Calculated properties

Within DFT (r2SCAN), transjordanite (Ni2P) is found to have a formation energy from the elements of -0.49 eV atom⁻¹. As measured, it has a formation enthalpy of -184.9 kJ/mol (hexagonal, 298 K).
Within SCAN+rVV10, CsTiTe2 (C2/c) is found to have a formation energy from the elements of -1.02 eV atom⁻¹.
Within HSE06 + SOC, n-type carriers in CdC6O4Cl2·3H2O (C2/c, no. 15) is found to have a Seebeck coefficient at 300 K and a carrier concentration of 1e+18 cm⁻³ of -672 μV/K, a Seebeck coefficient at 300 K and a carrier concentration of 1e+19 cm⁻³ of -474 μV/K and a Seebeck coefficient at 300 K and a carrier concentration of 1e+20 cm⁻³ of -276 μV/K.
La substituting for Sr in SrTiVO5 (C2/c) (1 in 4) was studied in r²SCAN+D3(BJ)-ATM, where its electronic DOS in a window of about ±0.4 eV centered on the Fermi energy equals 0.215 states/eV per atom, its spin polarization near the Fermi level equals 90.29 %, its M_tot per cell equals 5 μ_B and its largest on-site spin moment equals 0.867 μ_B.
Within hybrid DFT (HSE06), ordered Mg0.25Zn0.75O (100) (Pmn2_1, no. 31) (outermost layer Zn2O2, subsurface MgZnO2, from the bulk band edges) is found to have a surface electron affinity of 4.14 eV.
Sr2Ca2CoFe3O12 (Pm, no. 6) was studied in r²SCAN+U, where its principal EFG component Vzz at the Co site equals 13.4 ×10²¹ V/m², its Co-site field-gradient asymmetry parameter equals 0.15, its magnitude of CQ(Co) equals 136 MHz and its highest-frequency Co NQR line equals 29.2 MHz.
LaIrP (I41md) was studied in PBEsol + SOC, where its SC gap equals 1.1 meV, its relative spread of the superconducting gap equals 34 %, its London magnetic penetration depth equals 95 nm, its coherence length ξ equals 32 nm, its renormalized Sommerfeld coefficient γ0(1 + λep) equals 8.3 mJ/(K² mol of formula units) and its N_↑(EF) + N_↓(EF) equals 0.62 per eV per atom.
Within PET-OMat-S+D3(BJ) (machine-learned potential), Sn2PtS4Se2 (P3m1, no. 156) is found to have a second-order elastic constant C44 of 15.19 GPa and a VRH Poisson's ratio of 0.261.
SrEuBr2F2 (P4mm, no. 99) was studied in r²SCAN+rVV10, where its average QTAIM charge of Sr equals 1.66 e, its average QTAIM charge of Eu equals 1.62 e, its average QTAIM charge of Br equals -0.78 e and its average QTAIM charge of F equals -0.86 e.
Ba3Mn2MoO9 (P-3m1) was studied in r²SCAN+U, where its magnetic moment at the Mn site equals 3.53 μ_B and its magnetic moment at the Mo site equals 0.05 μ_B.
Within r²SCAN+rVV10, AgGe3Te4 (Imm2, no. 44) is found to have a plasma energy ħω_p of 3.90 eV, a square root of the mean-square Fermi velocity of 6.39 ×10⁵ m/s, a λ × ρ0 of 21.5 ×10⁻¹⁶ Ω m², a ħω_p,min of 2.91 eV, a largest intraband plasma frequency of 4.83 eV and a ρ × λ (best axis) of 14.8 ×10⁻¹⁶ Ω m².
Mg3ZnO4 (Pmm2) (at 16 GPa) was studied in DFT (r2SCAN), where its a equals 3.388 Å, its b equals 4.097 Å, its cell parameter along the c axis equals 5.814 Å, its density ρ equals 4.162 g/cm³, its avg. NN distance rNN equals 1.942 Å and its shortest Mg–neighbor distance in the first coordination shell equals 1.930 Å.